Calculated properties

r²SCAN+rVV10 with HSE06 band edges run on Na3DyCl6 (P2_1/c), substitutional O impurity at the Cl site, crystallographic site 4e at (0.25, 0.69, 0.42), synthesis conditions most favoring the defect finished: E_form at the VBM (q = +2) = 1.11 eV, E_form at the VBM (q = +1) = 1.62 eV, E_form at the VBM (q = 0) = 3.12 eV, E_form at the VBM (q = -1) = 5.02 eV
r²SCAN with HSE06 band edges run on Cu2CdGeTeS3 (Cm), N on S's site, site 2a at 0.88 0 0.73, in the growth that favours it most finished: E_form at the VBM (q = 0) = 2.29 eV, E_form at the VBM (q = -1) = 3.18 eV
r²SCAN with HSE06 band edges run on SrSnS3 (Pnma), Sn vacancy defect, optimal growth conditions for forming the defect finished: E_form at the VBM (q = -3) = 6.82 eV, E_form at the VBM (q = -4) = 8.35 eV
r²SCAN with HSE06 band edges run on BaP8 (P-1), substitutional N impurity at the P site, 2i, frac. coords. 0.1 0.38 0.67, growth conditions minimizing the defect's E_form finished: E_form at the VBM (q = +1) = 1.49 eV, E_form at the VBM (q = 0) = 1.17 eV, E_form at the VBM (q = -2) = 4.76 eV
r²SCAN with HSE06 band edges run on β-boric oxide (Cmc2_1), substitutional S impurity at the O site, 4a site at x = 0, y = 0.25, z = 0.93, growth conditions giving the lowest defect formation energy finished: E_form at the VBM (q = +1) = -0.28 eV, E_form at the VBM (q = 0) = 2.10 eV, E_form at the VBM (q = -1) = 10.44 eV, E_form at the VBM (q = -2) = 17.03 eV, E_form at the VBM (q = -3) = 25.39 eV
r²SCAN with HSE06 band edges run on Sr2ZrO4 (Pbam), substitutional Tb impurity at the Sr site, optimal growth conditions for forming the defect (remark: further charges may be stable) finished: E_form at the VBM (q = +1) = -4.02 eV, E_form at the VBM (q = 0) = 0.59 eV
r²SCAN with HSE06 band edges run on beta-LiAsSe2, H interstitial, optimal growth conditions for forming the defect finished: E_form at the VBM (q = +1) = 0.40 eV, E_form at the VBM (q = 0) = 1.60 eV, E_form at the VBM (q = -1) = 2.23 eV
r²SCAN with HSE06 band edges run on double perovskite Sr2InTaO6, substitutional La impurity at the Sr site, optimal growth conditions for forming the defect finished: E_form at the VBM (q = +1) = -3.44 eV, E_form at the VBM (q = 0) = 1.53 eV, E_form at the VBM (q = -1) = 7.08 eV
r²SCAN with HSE06 band edges run on BaSi4O9 (P-6c2), Si vacancy, site 6k at 0.45 0.03 0.25, in the growth that favours it most finished: E_form at the VBM (q = -4) = 17.92 eV
r²SCAN with HSE06 band edges run on NaGaO2 (Pna21), F on O's site, site 4a at 0.04 0.59 0.36, in the growth that favours it most finished: E_form at the VBM (q = +1) = -2.26 eV, E_form at the VBM (q = -1) = 6.37 eV
r²SCAN with HSE06 band edges run on YSc5N6 (C2/m), substitutional S impurity at the N site, 4i, frac. coords. 0.26 0 0.74, growth conditions minimizing the defect's E_form (remark: further charges may be stable) finished: E_form at the VBM (q = 0) = 1.48 eV
r²SCAN with HSE06 band edges run on ceria (CeO2) (Fm-3m), interstitial Ce, in the growth that favours it most (remark: further charges may be stable) finished: E_form at the VBM (q = +4) = -5.16 eV, E_form at the VBM (q = +3) = -2.85 eV, E_form at the VBM (q = +2) = -0.44 eV
r²SCAN with HSE06 band edges run on β-antimony(III,V) oxide (C2/c), H interstitial, optimal growth conditions for forming the defect finished: E_form at the VBM (q = +1) = -1.47 eV, E_form at the VBM (q = -1) = 4.99 eV
r²SCAN+rVV10 with HSE06 band edges run on bulk Janus 2H-molybdenum sulfoselenide, H interstitial, optimal growth conditions for forming the defect finished: E_form at the VBM (q = +1) = 1.22 eV, E_form at the VBM (q = 0) = 2.17 eV, E_form at the VBM (q = -1) = 3.49 eV
r²SCAN with HSE06 band edges run on Ba2BN2F (Pnma), N on B's site, in the growth that favours it most (remark: further charges may be stable) finished: E_form at the VBM (q = +2) = -1.64 eV, E_form at the VBM (q = +1) = -0.16 eV, E_form at the VBM (q = 0) = 1.27 eV, E_form at the VBM (q = -1) = 4.34 eV, E_form at the VBM (q = -2) = 7.71 eV
r²SCAN with HSE06 band edges run on Ti2RhIrAs2 (Pm), O on As's site, site 1a at 0.37 0 0.12, in the growth that favours it most (remark: further charges may be stable) finished: E_form at the VBM (q = 0) = 5.39 eV, E_form at the VBM (q = -1) = 5.77 eV, E_form at the VBM (q = -2) = 6.76 eV, E_form at the VBM (q = -3) = 8.04 eV
r²SCAN+rVV10 with HSE06 band edges run on Sr5P8 (C2/m), O on P's site, site 4i at 0.29 0 0.74, in the growth that favours it most finished: E_form at the VBM (q = +1) = 0.44 eV, E_form at the VBM (q = 0) = 2.11 eV, E_form at the VBM (q = -1) = 2.85 eV
r²SCAN+rVV10 with HSE06 band edges run on Ca3AsCl3 (Pm-3m), substitutional O impurity at the As site, optimal growth conditions for forming the defect finished: E_form at the VBM (q = +1) = -0.11 eV
r²SCAN+rVV10 with HSE06 band edges run on rock-salt SrSe (Fm-3m), interstitial H, in the growth that favours it most finished: E_form at the VBM (q = +1) = 0.54 eV, E_form at the VBM (q = 0) = 2.56 eV, E_form at the VBM (q = -1) = 3.95 eV
r²SCAN with HSE06 band edges run on cristobalite-type boron arsenate (I-4), antisite B on the As sublattice, optimal growth conditions for forming the defect (remark: further charges may be stable) finished: E_form at the VBM (q = 0) = 3.73 eV, E_form at the VBM (q = -1) = 6.37 eV, E_form at the VBM (q = -2) = 10.11 eV
r²SCAN with HSE06 band edges run on Ga4As3P (P-43m), Ga vacancy defect, optimal growth conditions for forming the defect finished: E_form at the VBM (q = -3) = 4.95 eV
r²SCAN+rVV10 with HSE06 band edges run on P-phase copper(I) tetrathiomolybdate, S vacancy defect, optimal growth conditions for forming the defect finished: E_form at the VBM (q = +1) = 2.24 eV, E_form at the VBM (q = 0) = 2.69 eV, E_form at the VBM (q = -1) = 4.80 eV
r²SCAN with HSE06 band edges run on Al5As3S3 (Pmm2), antisite S on the Al sublattice, 1a site at x = 0, y = 0, z = 0, growth conditions giving the lowest defect formation energy finished: E_form at the VBM (q = +3) = 3.70 eV, E_form at the VBM (q = +2) = 2.88 eV, E_form at the VBM (q = +1) = 2.88 eV, E_form at the VBM (q = 0) = 3.63 eV, E_form at the VBM (q = -1) = 4.84 eV, E_form at the VBM (q = -2) = 7.07 eV
r²SCAN+rVV10 with HSE06 band edges run on MgCd3Se4 (P-43m), antisite Se on the Cd sublattice, optimal growth conditions for forming the defect finished: E_form at the VBM (q = +2) = 0.79 eV, E_form at the VBM (q = +1) = 1.06 eV, E_form at the VBM (q = 0) = 1.71 eV, E_form at the VBM (q = -1) = 3.47 eV, E_form at the VBM (q = -2) = 5.33 eV
r²SCAN with HSE06 band edges run on YSc3O6 (P2_1/m), substitutional Zr impurity at the Y site, optimal growth conditions for forming the defect (remark: further charges may be stable) finished: E_form at the VBM (q = +1) = -3.34 eV, E_form at the VBM (q = 0) = 0.38 eV, E_form at the VBM (q = -1) = 5.39 eV
r²SCAN with HSE06 band edges run on AgZn2InS4 (I-42m), substitutional Tm impurity at the Ag site, optimal growth conditions for forming the defect (remark: further charges may be stable) finished: E_form at the VBM (q = +2) = -0.39 eV, E_form at the VBM (q = 0) = 3.50 eV
r²SCAN+rVV10 with HSE06 band edges run on BaAgTeF (P4/nmm), Te vacancy defect, optimal growth conditions for forming the defect finished: E_form at the VBM (q = +2) = 1.20 eV, E_form at the VBM (q = +1) = 1.49 eV, E_form at the VBM (q = 0) = 1.86 eV, E_form at the VBM (q = -1) = 3.95 eV, E_form at the VBM (q = -2) = 6.16 eV, E_form at the VBM (q = -3) = 8.88 eV
r²SCAN with HSE06 band edges run on orthorhombic bismuth orthotantalate, substitutional N impurity at the O site, crystallographic site 8e at (0.08, 0.1, 0.91), synthesis conditions most favoring the defect (remark: further charges may be stable) finished: E_form at the VBM (q = +3) = -1.68 eV, E_form at the VBM (q = +2) = 0.06 eV, E_form at the VBM (q = +1) = 1.67 eV, E_form at the VBM (q = 0) = 3.34 eV, E_form at the VBM (q = -1) = 4.89 eV
r²SCAN with HSE06 band edges run on Zn2TaN3 (Cmc2_1), substitutional Al impurity at the Zn site, chemical potentials set by the host's decomposition products finished: E_form at the VBM (q = +1) = -1.72 eV, E_form at the VBM (q = -1) = 4.71 eV
r²SCAN+rVV10 with HSE06 band edges run on Zn(NH3)CO3 (Pna21), F on O's site, site 4a at 0.22 0.97 0.17, in equilibrium with the phases into which the crystal would decompose finished: E_form at the VBM (q = +1) = -0.76 eV, E_form at the VBM (q = 0) = 2.84 eV, E_form at the VBM (q = -1) = 5.55 eV
r²SCAN with HSE06 band edges run on CdGaAsS (R3m), substitutional C impurity at the As site, optimal growth conditions for forming the defect finished: E_form at the VBM (q = 0) = 2.95 eV, E_form at the VBM (q = -1) = 2.99 eV
r²SCAN+rVV10 with HSE06 band edges run on alpha-TiNI (Pmmn), N on I's site, in equilibrium with the phases into which the crystal would decompose (remark: further charges may be stable) finished: E_form at the VBM (q = 0) = 2.44 eV, E_form at the VBM (q = -2) = 3.01 eV